{"compound": "C6 Fe1 Fr2 Mn1 N6", "space_group": "#225", "method": "DFT (r2SCAN)", "EFG asymmetry parameter η at the N site": 0.00, "magnitude of CQ(N) [MHz]": 2.83, "N NQR frequency ν_NQR (highest line) [MHz]": 2.12}
{"compound": "Au1 Cu1 La1", "space_group": "#187", "method": "DFT (r2SCAN)", "EFG asymmetry parameter η at the La site": 0.00, "main component Vzz of the EFG tensor at Cu [×10²¹ V/m²]": 6.89, "EFG asymmetry parameter η at the Cu site": 0.00}
{"compound": "Ag1 Ca2 Cu1", "space_group": "#123", "method": "DFT (r2SCAN)", "EFG asymmetry parameter η at the Ag site": 0.00}
{"compound": "Ba6 P2 Pt1", "space_group": "#12", "method": "r²SCAN+rVV10", "EFG asymmetry parameter η at the P site": 0.14}